Computed values

hexagonal YZn₂Ga (P6₃/mmc, No. 194) by r2SCAN => electrons per atom (filled shells, Ga 4p) 3.3, band centre from the Fermi level (filled shells, Ga 4p) -3.17 eV
non-crystalline Si₆₁B₃₃H₆ (mass density 2.066 g cm⁻³) by r2SCAN+rVV10 (remark: a learned potential made the glass) => pressure -3.7 GPa